Calculated properties

Calculations on Na3AuS2 (No. 167) with DFT-HSE06 yield an ε∞ of 3.87, a refractive index (RI) of 1.97, an optical birefringence of 0.368, a reflectance in the transparent region below the gap of 0.106 and an electronic part of the polarisability (αel) of 16.2 Å³ per formula unit. With DFT-r2SCAN, we obtain for LiNbO3-type zinc metatitanate a low-frequency dielectric constant of 34.0. When ZnTiO3 (ilmenite, R-3) is measured, the static permittivity is 21 (ceramic, microwave, about 10 GHz). Calculations on CsNa2Li4B7O14 (P-1) with DFT-r2SCAN yield a ratio of bulk modulus to shear modulus of 2.04, a vl of 5.89 km/s, a transverse elastic wave velocity vt of 3.21 km/s, a Debye-averaged speed of sound of 3.58 km/s, a Debye temperature TD of 481 K and a minimal lattice thermal conductivity (k_min) of 1.4 W/m·K. With DFT-r2SCAN, we obtain for CaCoN3 (No. 12) an average net Bader charge per Ca atom of 1.53 e, an average net Bader charge per Co atom of 0.77 e and an average net Bader charge per N atom of -0.77 e. Calculations on Nb2ZnC (No. 194) with DFT-r2SCAN yield a lowest optical phonon frequency at Γ (imaginary shown as negative) of 68.64 cm^-1. With r2SCAN, with HSE06's ε∞, we obtain for Gd2Si2O7 (P-1) a low-frequency dielectric constant of 13.4. With r2SCAN+rVV10 with HSE06 band edges, we obtain for a film of Au(100) (Fm-3m) on Mg2SiO4(100) (Pnma) (remark: this method failed a lab check: a barrier's change between two metals on one substrate) an n-type barrier height of 4.31 eV and a p-type barrier height of 2.47 eV. With DFT-r2SCAN, we obtain for CaMoRuP2 (No. 119) an imaginary part of the dielectric constant due to interband transitions at 0.5 eV of 49, an imaginary part of the dielectric constant due to interband transitions at 0.75 eV of 34, an imaginary part of the dielectric constant due to interband transitions at 1 eV of 19, an imaginary part of the dielectric constant due to interband transitions at 1.25 eV of 17, an imaginary part of the dielectric constant due to interband transitions at 1.5 eV of 17 and an imaginary part of the dielectric constant due to interband transitions at 2 eV of 12. With DFT-r2SCAN, we obtain for BaSr3Si2 (No. 26) (at a temperature of 600 K) a lattice thermal conductivity of 0.59 W/m·K, a lattice thermal conductivity without isotope scattering of 0.59 W/m·K, a lattice thermal conductivity κL for 100 nm grains of 0.53 W/m·K, a lattice thermal diffusivity of 0.50 mm²/s, a CV of 1.18 MJ/(m³ K) and an anharmonic linewidth/frequency (heat-capacity-weighted, %) of 5.6. Calculations on tetradymite (Bi2Te2S) (No. 166) (temperature: 600, bands: hse06, doping: 19) with Boltzmann transport at a constant relaxation time (r2SCAN's bands fitted to HSE06's, with spin-orbit coupling) yield a thermopower at n = 10¹⁹ cm⁻³ and T = 600 K within the constant scattering time approximation of -173 uV/K, a m*_cond (10¹⁹ electrons/cm³, 600 K) of 0.16 m_e, an electron Fermi-surface complexity factor (carrier density 10¹⁹ cm⁻³, T = 600 K) of 1.4, a maximum n-type power factor at 600 K (τ = 10 fs) of 6.8 μW/(cm K²), a best-axis power factor S²σ at optimal electron doping at 600 K for a relaxation time of 10 fs of 10.1 μW/(cm K²) and an n-type PF_best/PF_worst at 600 K and the optimal doping for the best axis of 36.2. Calculations on C18H10F3NO6S4 (No. 2) (at 2 GPa) with DFT (LDA) (remark: doubtful) yield a mh* (harmonic average over directions) of 2.683 m_e. Calculations on AuGaSn (No. 216) with DFT-r2SCAN yield a wavelength of the reflectance dip of 400 nm and a reflectance at the dip of 59 %. Calculations on the (10-10) surface of Ag2CrO2 (P-3m1) (7.6 Å film) with MS-B86bl yield a total magnetic moment per atom of 0.55 μB per atom. Calculations on TiNbFe (No. 74) with DFT-HSE06 yield a computed VBM–CBM gap of 0.00 eV. With DFT-r2SCAN, we obtain for the Zr_La-N_O complex in hexagonal lanthanum oxide (remark: the host may rearrange around N_O–Zr_La(+5); N_O–Zr_La(+5) may not be converged) a (+5/+3) level relative to the valence band maximum of 0.79 eV. Calculations on Bi2GeTe4 (No. 166) with r2SCAN with spin-orbit coupling yield an E_inv (r2SCAN, negative for inverted bands) of -0.37 eV. With r2SCAN+rVV10, we obtain for TaSeS (No. 160) a bare intraband plasma frequency ħω_p of 2.24 eV, an unscreened plasma energy (minimum over polarisation directions) of 0.47 eV, a lowest plasmon energy of 0.80 eV, an interband absorption edge of 1.34 eV, a width of the transparent region above the plasmon frequency of 0.54 eV and a solar absorptance αs (opaque) of 70 %. With r2SCAN+rVV10, we obtain for Bi3AlTe6 (No. 36) an electron mass parallel to the a-axis of 0.12 m_e, an electron effective mass me* along the b direction of 0.38 m_e and an electron m* (∥ c) of 1.7 m_e. With DFT-r2SCAN, we obtain for YCo2P2 (No. 164) a bulk resistivity times mean free path along the axis where the product is largest of 13.4 ×10⁻¹⁶ Ω m². With PBE0, we obtain for v_Hf in zircon-type hafnium silicate a (0/−2) level relative to the valence band maximum of 2.15 eV. Calculations on N on S's site in Se2S (C2) with r2SCAN+rVV10 with HSE06 band edges yield a (+1/0) level relative to the valence band maximum of 0.28 eV, a donor ionization energy (+1/0) of 1.76 eV, an acceptor ionization energy (0/−1) of 0.82 eV and a (0/−1) level's depth below the conduction band minimum of 1.22 eV. Calculations on neutral Ca_Ba in Ba4CaF10 (No. 87) (30 atoms per supercell, pure elements as reference) with optB88-vdW (remark: doubtful: it includes the strain energy of another functional's geometry) yield a formation enthalpy of 0.25 eV. Calculations on the Sb2TeS2 (201) surface (No. 62) with r2SCAN+rVV10 yield a surface energy σ of 0.22 J/m². Calculations on a bilayer with MgBr2 on top of ZrS2 with r2SCAN+rVV10 with HSE06 band edges (remark: this method failed a lab check: barrier for holes) yield a valence band offset of ZrS2 with respect to MgBr2 of 1.04 eV. With DFT-r2SCAN, we obtain for Li3Hg (Fm-3m) an imaginary part of the dielectric constant due to interband transitions at 0.5 eV of 29, an imaginary part of the dielectric constant due to interband transitions at 0.75 eV of 50, an imaginary part of the dielectric constant due to interband transitions at 1 eV of 31, an imaginary part of the dielectric constant due to interband transitions at 1.25 eV of 12, an imaginary part of the dielectric constant due to interband transitions at 1.5 eV of 6.8 and an imaginary part of the dielectric constant due to interband transitions at 2 eV of 2.6. With r2SCAN+rVV10, we obtain for KLuS2(0001) (R-3m) on top of GaAs(111)A (F-43m), fit 3 a W_sep of 0.340 J/m², a minimum atom–atom distance between film and substrate of 3.31 angstrom and an interface dipole (ID) of -1.67 eV. Calculations on HfTi3N2 (No. 38) with DFT-r2SCAN yield a modulus of rigidity of 113 GPa and an elastic modulus (E) of 287 GPa. With DFT-HSE06, we obtain for F_S in Bi2OS2 (No. 129) (Wyckoff 2c, x = 0.25, y = 0.25, z = 0.81) (remark: further charges may be stable) a (+1/0) level relative to the valence band maximum of 1.28 eV and a donor ionization energy (+1/0) of 0.00 eV. Calculations on BaSiAs2 (No. 122) with r2SCAN+rVV10 yield an electron effective mass m* of 0.45 m_e. With DFT-r2SCAN, we obtain for Zr2AuC (Cmcm) a PDOS(EF) of zirconium 4d orbitals per eV per atom of Zr of 0.88, a PDOS(EF) of gold 5d orbitals per eV per atom of Au of 0.091 and a PDOS(EF) of carbon 2p orbitals per eV per atom of C of 0.13. Calculations on Cu2InGa2 (No. 194) with DFT-r2SCAN yield a cell volume per atom of 17.0 Å3/atom. With DFT-r2SCAN, we obtain for Ba2Ag5LaSe5S (No. 8) (-0.5% biaxial strain parallel to (010)) a low-frequency dielectric constant of 14.4.